{"compound": "TiNb2Si5Ge", "space_group": "C2", "method": "PET-OMat-S (machine-learned potential)", "cell volume [Å³]": 268.0, "number of atoms in the cell": 18}
{"compound": "LiHgZnInS4", "space_group": "I-4", "method": "r2SCAN+rVV10", "cell volume (16 atoms) [Å³]": 356.8, "volume per atom [Å³]": 22.30}
{"compound": "VMoSi4", "space_group": "Cmme", "method": "DFT (r2SCAN)", "cell volume (24 atoms) [Å³]": 311.5}
{"compound": "Gd3S4", "space_group": "I-43d", "method": "DFT (r2SCAN)", "cell volume (Z = 4) [Å³]": 593.0, "volume per atom [Å³]": 21.18}
{"compound": "hexagonal CdTe", "method": "WC", "cell volume [Å³]": 135.8, "number of atoms in the cell": 4}
{"compound": "RbInSe", "space_group": "Cmcm", "method": "MACE-MPA-0 (machine-learned potential)", "cell volume [Å³]": 425.5, "number of atoms in the cell": 12, "volume per atom [Å³]": 35.45}
{"compound": "cubic elpasolite Cs2NaLaBr6", "space_group": "Fm-3m", "method": "hybrid DFT (HSE06)", "cell volume (Z = 4) [Å³]": 1598, "volume per atom [Å³]": 39.95}
{"compound": "PtAgCu2", "space_group": "Cmmm", "method": "optB88-vdW", "cell volume [Å³]": 115.9, "number of formula units Z": 2}
{"compound": "Ag2SnTe3", "space_group": "Fddd", "method": "r2SCAN+rVV10", "cell volume (96 atoms) [Å³]": 2510}
{"compound": "RbCaAs", "space_group": "P4/nmm", "method": "r2SCAN+rVV10", "cell volume (6 atoms) [Å³]": 206.3}
{"compound": "CuSbAs2", "space_group": "Pmn21", "method": "DFT (r2SCAN)", "cell volume [Å³]": 193.1, "number of formula units Z": 2}
{"compound": "Li2YBiI6", "space_group": "P21/m", "method": "r2SCAN+D4", "cell volume [Å³]": 729.8, "number of formula units Z": 2}
{"compound": "L12 ZrPt3", "space_group": "Pm-3m", "method": "MACE-MPA-0 (machine-learned potential)", "cell volume [Å³]": 66.37, "number of formula units Z": 1, "volume per atom [Å³]": 16.59}
{"compound": "ScZr4", "space_group": "Imma", "method": "DFT (r2SCAN)", "cell volume (20 atoms) [Å³]": 467.6}
{"compound": "perovskite RbMnF3", "space_group": "Pm-3m", "method": "PET-OMat-S (machine-learned potential)", "cell volume (Z = 1) [Å³]": 80.17, "volume per atom [Å³]": 16.03}
{"compound": "Cu5AuGa2", "space_group": "I4/mmm", "method": "HSE03", "cell volume (16 atoms) [Å³]": 216.0}